Computed values

crystal	space group	theory	result
Ag2SiTe4Zn	I-4, No. 82	r2SCAN+rVV10	Bader volume averaged over Ag sites 24.9 Å³; Bader volume averaged over Zn sites 16.9 Å³; Bader volume averaged over Si sites 16.6 Å³; Bader volume averaged over Te sites 37.9 Å³
C8H3BrS3	P21/c	r2SCAN+rVV10	Bader volume averaged over C sites 10.6 Å³; Bader volume averaged over H sites 6.1 Å³; Bader volume averaged over S sites 25.1 Å³; Bader volume averaged over Br sites 35.8 Å³
Sn4Te2SeS	P2/m	r2SCAN+rVV10	Bader volume averaged over Sn sites 24.2 Å³; Bader volume averaged over Te sites 36.7 Å³; Bader volume averaged over Se sites 29.8 Å³; Bader volume averaged over S sites 27.4 Å³
Ba2In6Ir	P-3m1, No. 164	r2SCAN	Bader volume averaged over Ba sites 27.9 Å³; Bader volume averaged over Ir sites 27.9 Å³; Bader volume averaged over In sites 28.3 Å³